Calculated properties

CaZn$_{2}$Al$_{2}$ (I4/mmm) | r2SCAN | energy above the ground-state hull 0.0 meV per atom | energy of cohesion 2.78 eV per atom | D(E$_{F}$) 0.34 per eV per atom | bare electronic specific heat coefficient γ 4.00 mJ/(mol K²) | density 3.93 g cm⁻³
Ca$_{2}$Au$_{6}$In (P$\bar{3}$m1) | r2SCAN | energy above the ground-state hull 37 meV per atom | energy of cohesion 3.59 eV per atom | D(E$_{F}$) 0.29 per eV per atom | bare electronic specific heat coefficient γ 6.12 mJ/(mol K²) | density 11.8 g cm⁻³ | formation energy with SOC -0.575 eV per atom
Hf3ZrCo (Cmmm) | r2SCAN | energy above the ground-state hull 80 meV per atom | energy of cohesion 5.99 eV per atom | D(E$_{F}$) 1.01 per eV per atom | bare electronic specific heat coefficient γ 11.90 mJ/(mol K²) | density 11.34 g cm⁻³ | formation energy with SOC -0.102 eV per atom
Ag$_{5}$PTe$_{2}$S$_{4}$ (Amm2) | r2SCAN | energy above the ground-state hull 61 meV per atom | energy of cohesion 2.98 eV per atom | D(E$_{F}$) 0.05 per eV per atom | bare electronic specific heat coefficient γ 1.3 mJ/(mol K²) | density 5.71 g cm⁻³ | formation energy with SOC -0.139 eV per atom
Zr$_{6}$Sn$_{2}$P (P$\bar{6}$2m) | r2SCAN | energy above the ground-state hull 0.0 meV per atom | energy of cohesion 5.71 eV per atom | D(E$_{F}$) 0.32 per eV per atom | bare electronic specific heat coefficient γ 6.66 mJ/(mol K²) | density 7.01 g cm⁻³ | formation energy with SOC -0.815 eV per atom
Co$_{2}$Cu (P$\bar{3}$m1) | r2SCAN | energy above the ground-state hull 90 meV per atom | energy of cohesion 4.36 eV per atom | D(E$_{F}$) 0.51 per eV per atom | bare electronic specific heat coefficient γ 3.63 mJ/(mol K²) | density 9.14 g cm⁻³
V$_{6}$WGe (Pm$\bar{3}$) | r2SCAN | energy above the ground-state hull 37 meV per atom | energy of cohesion 5.17 eV per atom | D(E$_{F}$) 0.70 per eV per atom | bare electronic specific heat coefficient γ 13.12 mJ/(mol K²) | density 8.51 g cm⁻³ | formation energy with SOC -0.181 eV per atom
MgMnTiS$_{4}$ (Imma) | r2SCAN | energy above the ground-state hull 67 meV per atom | energy of cohesion 4.44 eV per atom | D(E$_{F}$) 0.21 per eV per atom | bare electronic specific heat coefficient γ 3.43 mJ/(mol K²) | density 3.03 g cm⁻³
Ca$_{7}$Pt$_{2}$Ag$_{2}$ (Imm2) | r2SCAN | energy above the ground-state hull 45 meV per atom | energy of cohesion 3.42 eV per atom | D(E$_{F}$) 0.49 per eV per atom | bare electronic specific heat coefficient γ 12.8 mJ/(mol K²) | density 4.78 g cm⁻³ | formation energy with SOC -0.517 eV per atom
MnIn$_{2}$Se$_{2}$S$_{2}$ (R3m) | r2SCAN+rVV10 | energy above the ground-state hull 91 meV per atom | energy of cohesion 3.64 eV per atom | D(E$_{F}$) 0.08 per eV per atom | bare electronic specific heat coefficient γ 1.26 mJ/(mol K²) | density 4.86 g cm⁻³
MgRu$_{2}$B$_{2}$ (P4/mbm) | r2SCAN | energy above the ground-state hull 94 meV per atom | energy of cohesion 5.61 eV per atom | D(E$_{F}$) 0.39 per eV per atom | bare electronic specific heat coefficient γ 4.60 mJ/(mol K²) | density 7.79 g cm⁻³
BaSr$_{3}$In$_{4}$ (P4/mmm) | r2SCAN | energy above the ground-state hull 35 meV per atom | energy of cohesion 2.66 eV per atom | D(E$_{F}$) 0.46 per eV per atom | bare electronic specific heat coefficient γ 8.64 mJ/(mol K²) | density 5.13 g cm⁻³
ZrZn$_{2}$Ge$_{2}$ (Cmcm) | r2SCAN | energy above the ground-state hull 28 meV per atom | energy of cohesion 3.63 eV per atom | D(E$_{F}$) 0.28 per eV per atom | bare electronic specific heat coefficient γ 3.35 mJ/(mol K²) | density 7.36 g cm⁻³
SrCa$_{2}$Ag$_{3}$ (P4/mmm) | r2SCAN | energy above the ground-state hull 43 meV per atom | energy of cohesion 2.69 eV per atom | D(E$_{F}$) 0.78 per eV per atom | bare electronic specific heat coefficient γ 11.04 mJ/(mol K²) | density 5.13 g cm⁻³
CoRh$_{3}$Ir$_{12}$ (P4/mmm) | r2SCAN | energy above the ground-state hull 19 meV per atom | energy of cohesion 6.66 eV per atom | D(E$_{F}$) 0.89 per eV per atom | bare electronic specific heat coefficient γ 33.6 mJ/(mol K²) | density 19.91 g cm⁻³ | formation energy with SOC -0.012 eV per atom
BaCaRhIn2 (P4/mmm) | r2SCAN | energy above the ground-state hull 77 meV per atom | energy of cohesion 3.39 eV per atom | D(E$_{F}$) 0.65 per eV per atom | bare electronic specific heat coefficient γ 7.65 mJ/(mol K²) | density 5.76 g cm⁻³